DFT results

At the r2SCAN+rVV10 level, the YGe(001)/CaHBr(001) interface shows a shortest interatomic distance across the interface of 3.20 Å and an interface dipole barrier of 0.45 eV. At the r2SCAN+rVV10 level, the fcc Co(110)/Pb₃O₄(100) interface shows a shortest interatomic distance across the interface of 1.87 Å and an interface dipole barrier of -0.0412 eV. At the r2SCAN+rVV10 level, the Ba₂Nb₅O₉(001)/BiCuS₂(001) interface shows a shortest interatomic distance across the interface of 3.05 Å. At the r2SCAN+rVV10 level, the Cu(100)/t-HfO₂(001) interface shows a shortest interatomic distance across the interface of 1.98 Å and an interface dipole barrier of 0.29 eV.